Simulation summary

hexagonal cerium(III) oxide | revTPSS | unit-cell volume: 75.60 Å³ | number of formula units Z: 1
Ba5MgAu2 (space group I4/mcm) | r2SCAN meta-GGA | cell volume (32 atoms): 1361 Å³ | volume per atom: 42.53 Å³